Simulation summary

AgK₂Se₄V [Fddd, orthorhombic], (100) face, film thickness 4.4 Å by GGA-PBEsol => surface ionization energy 3.87 eV
Br₂Cl₄K₂Nb [C2/m, monoclinic] by r2SCAN+rVV10 => electron mass (at 7° from a) 1.8 m_e, electron mass (along b) 2.2 m_e, electron mass (at 7° from the normal to the ab plane) 4.1 m_e
CdI2-type I₂Mg [P3̄m1, trigonal], (0001) face, terminated by I over Mg, from the bulk band edges by r2SCAN+rVV10 => surface electron affinity 2.55 eV
hexagonal Si₅Y₃ by r²SCAN => volume 19.9 Å³ per atom
TiS2 [P63/mmc], (0001) surface, ending in S over Ti, from the bulk band edges by r2SCAN+rVV10 => surface electron affinity 5.98 eV
Ni3S [Cmcm], +4.5% biaxial strain in the (001) plane, other dimensions held by PET-OMat-S (machine-learned potential) (remark: without LO-TO splitting) => top optical phonon 354 cm⁻¹
AgErSi [P6̄2m, hexagonal] by r²SCAN => wavelength (dip in reflectance) 570 nm, reflectance (dip in reflectance) 45 %
Ru on top of α-Ga₂O₃(112̄0) by r²SCAN => interface energy 3.04 J/m²
Ir₄Mg₃Nb [I4₁/amd, tetragonal] by PET-OMat-S (machine-learned potential) => transverse speed of sound in a polycrystal 2.609 km/s, elastic Debye temperature 347.8 K
BeMgP₄Sn₂ [I4̄, tetragonal], (116) face by r2SCAN+rVV10 (remark: may be polar) => surface energy 1.05 J/m²
CsIO₈Se₂ [C2/m, monoclinic] by HSE => calculated least direct gap 3.71 eV, calculated band gap with spin-orbit coupling 3.57 eV, calculated least direct gap with spin-orbit coupling 3.74 eV
Al₄BaNa₂O₁₆Si₄ [Iba2, orthorhombic] by r²SCAN => rms displacement at 298 K (O, a) 0.099 Å, rms displacement at 298 K (O, b) 0.095 Å, rms displacement at 298 K (O, c) 0.097 Å
In₂IrLa₄ [C2/m, monoclinic] by r²SCAN => permittivity at 633 nm (ε1) -1.5, permittivity at 633 nm (ε2) 16
As₂Mn₅Pt [P4/nmm, tetragonal] by r2SCAN+rVV10 => density 8.33 g/cm³, energy above competing phases 17 meV/atom, cohesive energy 4.15 eV/atom, states at Fermi level 0.34 per eV per atom
CdSe [I4/m, tetragonal] by r2SCAN+rVV10 => mean Bader charge (Cd) 0.82 e, mean Bader charge (Se) -0.82 e
AsSb₃Sn₂Zn₂ [C2, monoclinic] by HSE06 + spin-orbit coupling => undoped Seebeck coefficient (best conducting, 300 K) -251 μV/K, undoped Seebeck coefficient (best conducting, 600 K) -141 μV/K, undoped Seebeck coefficient (best conducting, 900 K) -107 μV/K, undoped Seebeck coefficient (second, 300 K) -439 μV/K, undoped Seebeck coefficient (second, 600 K) -222 μV/K, undoped Seebeck coefficient (second, 900 K) -151 μV/K
C₄H₈Cl₂CuN₂O₄ [C2/c, monoclinic] by r2SCAN+rVV10 => electron density of states mass 14 m_e, effective density of conduction states at 300 K 1.3e+21 per cm³, distance to the next conduction band of its spin 0.00 eV, hole mass 4.2 m_e, hole density of states mass 5.8 m_e, effective density of valence states at 300 K 3.5e+20 per cm³
BaGd2Si3O10 [P21/m] by r²SCAN => calculated least direct gap slope with log volume -3.54 eV, log moment slope with log volume 0.01, hydrostatic bulk modulus 89.6 GPa
In₂P₄SnZn [I4̄2m, tetragonal], T/K = 600 by r²SCAN => frequency below which heat is carried in 100 nm grains (50%) 62 cm-1, frequency below which heat is carried in 100 nm grains (90%) 115 cm-1
amorphous Hf76Ti13La11 oxide by r2SCAN+rVV10 (remark: a learned potential made the glass) => density 8.47 g/cm³
cubic F₂Sr by HSE => calculated least direct gap 9.06 eV
C₃Mn₄Mo₂Zn₃ [C2/c, monoclinic] by r²SCAN => mean Bader basin volume (Mo) 14.2 Å³, mean Bader basin volume (Mn) 10.3 Å³, mean Bader basin volume (Zn) 15.3 Å³, mean Bader basin volume (C) 9.5 Å³
SrRuO3 [R-3c] by r²SCAN => Curie temperature 580 K, mean field temperature 777 K, Curie Weiss temperature 777 K, magnon bandwidth 423 meV [experimental value: SrRuO3 (Pnma): Curie-Weiss temperature 164 K (polycrystal, Curie-Weiss fit); SrRuO3 (perovskite, Pnma): Curie temperature 160 K]
C₂Co₄MnRuSc₂ [I4/mmm, tetragonal] by r²SCAN => volume 11.8 Å³ per atom